Ag1 Ba4 Ga5 Se12 (space group P$\bar{4}$, #81) by r²SCAN+rVV10 → occupation n_4p per Ga atom 1.8, occupation n_4p per Se atom 4.8, occupied Se 4p band centre relative to the VBM -2.06 eV
LiCrGe2O6 (space group C2/c) by r²SCAN+U → average spin moment per Cr atom including induced moments 3 Bohr magnetons
AgFe(CO3)2 (space group R-3) by r²SCAN+U → one-dimensional r.m.s. amplitude of vibration of silver atoms at 298 K 0.109 angstrom, one-dimensional r.m.s. amplitude of vibration of iron atoms at 298 K 0.081 angstrom, one-dimensional r.m.s. amplitude of vibration of carbon atoms at 298 K 0.083 angstrom, one-dimensional r.m.s. amplitude of vibration of oxygen atoms at 298 K 0.099 angstrom
BaSe2O6 (space group R3) by LDA → conduction-band effective mass 1.42 m_0
SrZnO2 (space group Pnma), interstitial Zn by r²SCAN with HSE06 band edges → (+2/0) charge transition level above the VBM 2.96 eV, (+2/0) charge transition level below the CBM 0.88 eV
Fd$\bar{3}$m Si (111) covered by Fm$\bar{3}$m Li$_{2}$O (111), lattice match 2 by r²SCAN+rVV10 → shortest nearest-neighbor distance across the interface 1.70 angstrom
Ba3 P3 Sn1 (space group P2$_{1}$/c, #14) by r²SCAN+rVV10 → m$_{e}$* (9° from a*) 0.54 m_0, m$_{e}$* at 9° from c 1.3 m_0, electron effective mass along b 1.4 m_0
In3 Sc4 Zn1 (space group P4/mmm, #123) by r2SCAN → 3d-projected local density of states at the Fermi level per eV per scandium atom 0.69, 3d-projected local density of states at the Fermi level per eV per zinc atom 0.008, 5s-projected local density of states at the Fermi level per eV per indium atom 0.023, 5p-projected local density of states at the Fermi level per eV per indium atom 0.15
MgY3N (space group Pm-3m), +3% biaxial strain in the (001) plane by WC (remark: without LO-TO splitting) → highest Γ-point phonon frequency 403 cm⁻¹
monolayer ZnPS$_{3}$ stacked on monolayer WSe$_{2}$ by r²SCAN+rVV10 with HSE06 band edges (remark: this method failed a lab check: barrier for holes) → barrier height for holes going from WSe$_{2}$ to ZnPS$_{3}$ 1.530 eV
Mg1 O2 Zn1 (space group Cm, #8), biaxially strained by +1.6% in the (001) plane, cell otherwise fixed by PBEsol+D3 → directional harmonic mean hole mass ⟨1/m$_{h}$*⟩⁻¹ 0.858 m_0
C4H5LiO2 (space group C2/c) by r²SCAN and r²SCAN+rVV10 → optical permittivity ε$_{opt}$ 2.55, vibrational part of the static dielectric constant 0.99, refractive index 1.60, double refraction 0.285, reflectance in the transparent region below the gap 0.053, electronic polarizability α$_{e}$ 8.87 Å³ per formula unit